Computed values

With r2SCAN meta-GGA, we obtain for SrCaSi (space group P4/nmm) an electron density of states mass of 0.75 m_e, an effective density of conduction states at 300 K of 1.6e+19 per cm³, a distance to the next conduction band of 0.00 eV, a hole mass of 0.96 m_e, a hole density of states mass of 2.0 m_e and an effective density of valence states at 300 K of 7.3e+19 per cm³.

With r2SCAN+rVV10, we obtain for C6H6FeN3O2S (space group P-1) an electron density of states mass of 18 m_e, an effective density of conduction states at 300 K of 1.8e+21 per cm³, a distance to the next conduction band of 0.53 eV, a hole mass of 7.1 m_e, a hole density of states mass of 6.1 m_e and an effective density of valence states at 300 K of 3.7e+20 per cm³.

Calculations on PmRbTe4 (space group P4/nbm) with r2SCAN+rVV10 yield an electron density of states mass of 2.3 m_e, an effective density of conduction states at 300 K of 8.7e+19 per cm³, a distance to the next conduction band of 0.20 eV, a hole mass of 0.40 m_e, a hole density of states mass of 0.88 m_e and an effective density of valence states at 300 K of 2.1e+19 per cm³.

With r2SCAN+U, we obtain for Mg14AlCrO16 (space group Pmmm) an electron density of states mass of 0.73 m_e, an effective density of conduction states at 300 K of 1.6e+19 per cm³, a distance to the next conduction band of its spin of 2.03 eV, a hole mass of 9.0 m_e, a hole density of states mass of 11 m_e and an effective density of valence states at 300 K of 9e+20 per cm³.

Calculations on BaCaNiF7 (space group P21/c) with r2SCAN+U yield an electron density of states mass of 12 m_e, an effective density of conduction states at 300 K of 1e+21 per cm³, a distance to the next conduction band of its spin of 0.01 eV, a hole mass of 26 m_e, a hole density of states mass of 18 m_e and an effective density of valence states at 300 K of 1.9e+21 per cm³.

With r2SCAN meta-GGA, we obtain for orthorhombic Ag2SO4 (space group Fddd) an electron density of states mass of 0.48 m_e, an effective density of conduction states at 300 K of 8.3e+18 per cm³, a distance to the next conduction band of 2.69 eV, a hole mass of 2.1 m_e, a hole density of states mass of 3.8 m_e and an effective density of valence states at 300 K of 1.8e+20 per cm³.

Calculations on BaCa2MnCl8 (space group P2/m) with r2SCAN+U+rVV10 yield an electron density of states mass of 2.2 m_e, an effective density of conduction states at 300 K of 8e+19 per cm³, a distance to the next conduction band of its spin of 0.08 eV, a distance to the conduction bottom of the other spin of 0.03 eV, a hole mass of 3.6 m_e and a hole density of states mass of 2.9 m_e.

Calculations on BaO6V2 (space group P-31m) with r2SCAN meta-GGA yield an electron density of states mass of 6.1 m_e, an effective density of conduction states at 300 K of 3.8e+20 per cm³, a distance to the next conduction band of 0.45 eV, a hole mass of 1.2 m_e, a hole density of states mass of 1.1 m_e and an effective density of valence states at 300 K of 3e+19 per cm³.

Calculations on Br6CaKTb (space group P-31c) with r2SCAN+rVV10 yield an electron density of states mass of 7.0 m_e, an effective density of conduction states at 300 K of 4.6e+20 per cm³, a distance to the next conduction band of 0.00 eV, a hole mass of 3.2 m_e, a hole density of states mass of 8.0 m_e and an effective density of valence states at 300 K of 5.7e+20 per cm³.

With r2SCAN+rVV10, we obtain for RbSnBr2Cl (space group I4/mcm) an electron density of states mass of 1.3 m_e, an effective density of conduction states at 300 K of 3.9e+19 per cm³, a distance to the next conduction band of 0.00 eV, a hole mass of 0.14 m_e, a hole density of states mass of 0.13 m_e and an effective density of valence states at 300 K of 1.1e+18 per cm³.

With r2SCAN meta-GGA, we obtain for O4PmPu (space group R-3m) an electron density of states mass of 15 m_e, an effective density of conduction states at 300 K of 1.5e+21 per cm³, a distance to the next conduction band of its spin of 0.01 eV, a distance to the conduction bottom of the other spin of 0.99 eV, a hole mass of 2.8 m_e and a hole density of states mass of 4.4 m_e.

Calculations on FeO6Ra2Sb (space group Fm-3m) with r2SCAN+U yield an electron density of states mass of 1.0 m_e, an effective density of conduction states at 300 K of 2.7e+19 per cm³, a distance to the next conduction band of its spin of 0.19 eV, a hole mass of 1.9 m_e, a hole density of states mass of 4.0 m_e and an effective density of valence states at 300 K of 2e+20 per cm³.

With r2SCAN+rVV10, we obtain for Tl2AgCaCl5 (space group Cmc21) an electron density of states mass of 1.6 m_e, an effective density of conduction states at 300 K of 5.3e+19 per cm³, a distance to the next conduction band of 0.53 eV, a hole mass of 3.2 m_e, a hole density of states mass of 6.1 m_e and an effective density of valence states at 300 K of 3.8e+20 per cm³.

With r2SCAN meta-GGA, we obtain for Cu4GeP10 (space group R3m) an electron density of states mass of 0.22 m_e, an effective density of conduction states at 300 K of 2.6e+18 per cm³, a distance to the next conduction band of 0.97 eV, a hole mass of 0.51 m_e, a hole density of states mass of 0.47 m_e and an effective density of valence states at 300 K of 8e+18 per cm³.

Calculations on AsSbSr2Zn (space group Cmc21) with r2SCAN+rVV10 yield an electron density of states mass of 1.1 m_e, an effective density of conduction states at 300 K of 3e+19 per cm³, a distance to the next conduction band of 0.75 eV, a hole mass of 0.24 m_e, a hole density of states mass of 0.32 m_e and an effective density of valence states at 300 K of 4.5e+18 per cm³.

With r2SCAN meta-GGA, we obtain for F7In2Na (space group Cmmm) an electron density of states mass of 0.48 m_e, an effective density of conduction states at 300 K of 8.5e+18 per cm³, a distance to the next conduction band of 3.21 eV, a hole mass of 5.2 m_e, a hole density of states mass of 18 m_e and an effective density of valence states at 300 K of 2e+21 per cm³.

With r2SCAN meta-GGA, we obtain for Am2O5RaZn (space group I4/mcm) an electron density of states mass of 1.9 m_e, an effective density of conduction states at 300 K of 6.8e+19 per cm³, a distance to the next conduction band of its spin of 0.02 eV, a distance to the conduction bottom of the other spin of 2.26 eV, a hole mass of 2.3 m_e and a hole density of states mass of 2.2 m_e.

With r2SCAN+rVV10, we obtain for Bi2SSe2 (space group Immm) an electron density of states mass of 0.47 m_e, an effective density of conduction states at 300 K of 8.2e+18 per cm³, a distance to the next conduction band of 0.29 eV, a hole mass of 0.20 m_e, a hole density of states mass of 0.76 m_e and an effective density of valence states at 300 K of 1.7e+19 per cm³.

With r2SCAN meta-GGA, we obtain for BaH4Zn (space group I41/amd) an electron density of states mass of 0.47 m_e, an effective density of conduction states at 300 K of 8.1e+18 per cm³, a distance to the next conduction band of 0.94 eV, a hole mass of 0.72 m_e, a hole density of states mass of 1.8 m_e and an effective density of valence states at 300 K of 6.1e+19 per cm³.

With r2SCAN meta-GGA, we obtain for NNa5O4Os (space group Cmcm) an electron density of states mass of 2.4 m_e, an effective density of conduction states at 300 K of 9.3e+19 per cm³, a distance to the next conduction band of 0.04 eV, a hole mass of 9.9 m_e, a hole density of states mass of 16 m_e and an effective density of valence states at 300 K of 1.7e+21 per cm³.

With r2SCAN+rVV10, we obtain for C8H11N7O5 (space group P-1) an electron density of states mass of 12 m_e, an effective density of conduction states at 300 K of 1.1e+21 per cm³, a distance to the next conduction band of 0.02 eV, a hole mass of 38 m_e, a hole density of states mass of 15 m_e and an effective density of valence states at 300 K of 1.5e+21 per cm³.

Calculations on Cu2Fe2O13Sr2Y4 (space group C2/c) with r2SCAN+U yield an electron density of states mass of 4.1 m_e, an effective density of conduction states at 300 K of 2.1e+20 per cm³, a distance to the next conduction band of its spin of 0.29 eV, a hole mass of 1.4 m_e, a hole density of states mass of 2.3 m_e and an effective density of valence states at 300 K of 8.5e+19 per cm³.

Calculations on Cl6InNiRb (space group P312) with r2SCAN+U+rVV10 yield an electron density of states mass of 14 m_e, an effective density of conduction states at 300 K of 1.3e+21 per cm³, a distance to the next conduction band of its spin of 0.00 eV, a distance to the conduction bottom of the other spin of 0.60 eV, a hole mass of 7.2 m_e and a hole density of states mass of 7.7 m_e.

With r2SCAN meta-GGA, we obtain for Cs2AgNbO4 (space group I-4) an electron density of states mass of 0.64 m_e, an effective density of conduction states at 300 K of 1.3e+19 per cm³, a distance to the next conduction band of 1.21 eV, a hole mass of 4.9 m_e, a hole density of states mass of 12 m_e and an effective density of valence states at 300 K of 1.1e+21 per cm³.